{"formula": "AuEu", "sg": "Cmcm", "xc": "r2SCAN meta-GGA", "net magnetic moment [μB per formula unit]": 7.29}
{"formula": "CoCu2O3", "sg": "Pmmn", "xc": "DFT (PBEsol)", "remark": "other calculations of this phase find no net moment", "total magnetic moment [μB per formula unit]": 2.57}
{"formula": "Ca2TiIrO6", "sg": "P21/c", "xc": "r2SCAN meta-GGA", "magnetic moment per formula unit [μB]": 1.0}
{"formula": "BaFe2O4", "sg": "Cmc21", "xc": "r²SCAN+U", "net moment [μB/formula unit]": 0.00}
{"formula": "ZrGeTe3", "sg": "Pnma", "xc": "r²SCAN+rVV10", "total magnetic moment [μB per formula unit]": 0.00}
{"formula": "Bi3Se4", "sg": "R-3m", "xc": "r²SCAN+D4", "net moment [μB/formula unit]": 0.00}
{"formula": "NbSeS", "sg": "P-3m1", "xc": "r²SCAN+rVV10", "remark": "the magnetic order is undecided", "net magnetic moment [μB/formula unit]": 0.83}
{"formula": "AlZnON", "sg": "Pca2_1", "xc": "r2SCAN meta-GGA", "total spin moment per formula unit [μB]": 0.00}
{"formula": "HgCsSb", "sg": "P2_13", "xc": "DFT (PBEsol)", "magnetic moment [μB per formula unit]": 0.00}
{"formula": "Mn2SeS", "sg": "P4/nmm", "xc": "r2SCAN meta-GGA", "net magnetic moment [μB/formula unit]": 0.00}
{"formula": "TiNF", "sg": "P4/mmm", "xc": "r²SCAN+rVV10", "magnetic moment per formula unit [μB]": 0.00}
{"formula": "HfFeGa5", "sg": "P4/mmm", "xc": "r2SCAN meta-GGA", "total magnetic moment per formula unit [μ_B]": 0.00}
{"formula": "Fe2LiKO4", "sg": "P2_1", "xc": "r2SCAN meta-GGA", "total magnetic moment [μB/formula unit]": 0.00}
{"formula": "Zn5Hg2Se5", "sg": "Pm", "xc": "r²SCAN+rVV10", "total spin moment [μB/formula unit]": 0.00}
{"formula": "NaPd3", "sg": "Pm-3m", "xc": "r2SCAN meta-GGA", "remark": "the magnetic order is undecided", "total spin moment [μB/formula unit]": 0.47}
{"formula": "MgAg2GeS4", "sg": "I-4", "xc": "r²SCAN+rVV10", "net moment per formula unit [μB]": 0.00}